Calculated properties

Within r2SCAN meta-GGA, CdP2Si chalcopyrite is found to have a calculated E_g^dir of 1.61 eV. Measurements on it find a smallest direct gap of 2.71 eV (chalcopyrite, 90 K, thermoreflectance).
Within r2SCAN+rVV10, In2MgS4 in P2/m, no. 10 is found to have a calculated E_g^dir of 0.59 eV.
Within HSE06 hybrid DFT, Ba2IrKO4 in I4/mmm, no. 139 is found to have a calculated E_g^dir of 2.02 eV.
Within HSE06 hybrid DFT, C12H14O2S in P-1, no. 2 is found to have a calculated E_g^dir of 4.50 eV and a calculated E_gap with SO coupling of 4.41 eV.